cubic Ca1 Ir4 Y1 in F-43m, cubic; mBEEF; volume of the conventional unit cell (24 atoms): 417.1 Å³
NaZnP in P4/nmm; MACE-MPA-0 (machine-learned potential); volume of the conventional unit cell (6 atoms): 115.6 Å³
tetragonal Mo3 Nb2 Ta1 in P4/mmm, tetragonal; AM05; volume of the conventional unit cell: 97.85 Å³; number of atoms in the cell: 6
tetragonal O4 Tc1 Ti1 in I41md, tetragonal; HSE06; volume of the conventional unit cell: 255.6 Å³; number of formula units Z: 4
monoclinic B1 C2 Ta6 Zr3 in C2/m, monoclinic; r²SCAN; volume of the conventional unit cell: 396.9 Å³; number of formula units Z: 2
La3Al4GaSnO14 in C2; GGA-PBEsol; volume of the conventional unit cell (46 atoms): 585.9 Å³
RbKAgAs in P21/m; MACE-MPA-0 (machine-learned potential); volume of the conventional unit cell: 256.0 Å³; number of atoms in the cell: 8
cubic B6 Y1 in Pm-3m, cubic; r²SCAN; volume of the conventional unit cell: 68.42 Å³; number of atoms in the cell: 7